Calculated properties

TiNi4Zn [F-43m] / DFT-r2SCAN / spectral reflectance R(λ) at 450 nm 61 % / spectral reflectance R(λ) at 550 nm 60 % / spectral reflectance R(λ) at 633 nm 57 % / spectral reflectance R(λ) at 650 nm 59 %
Sr2AuZn4Al3 [P-4m2] / DFT-r2SCAN / spectral reflectance R(λ) at 450 nm 52 % / spectral reflectance R(λ) at 550 nm 65 % / spectral reflectance R(λ) at 633 nm 65 % / spectral reflectance R(λ) at 650 nm 65 %
orthorhombic GaIr3La4 [Pmm2] / DFT-r2SCAN / spectral reflectance R(λ) at 450 nm 55 % / spectral reflectance R(λ) at 550 nm 56 % / spectral reflectance R(λ) at 633 nm 56 % / spectral reflectance R(λ) at 650 nm 56 %
Mg2PtAg [P4/mmm] / DFT-r2SCAN / spectral reflectance R(λ) at 450 nm 69 % / spectral reflectance R(λ) at 550 nm 67 % / spectral reflectance R(λ) at 633 nm 76 % / spectral reflectance R(λ) at 650 nm 78 %